Crystal  System  Method  Lowest phonon frequency at cell-doubling q-points (PBEsol, negative if imaginary) [cm^-1]  PBEsol frequency of the most unstable phonon mode (negative, or 0 if no mode is unstable) [cm^-1]  ω_max (PBEsol phonons) [cm^-1]  Average phonon frequency (PBEsol) [cm^-1]  Ratio of upper to lower edge frequency of the lowest phonon band gap (PBEsol, 1 if no gap)  ZPE (PBEsol) [meV atom⁻¹]
Pt  element: Pt  PBEsol, harmonic  95  0  198  122  1  22.8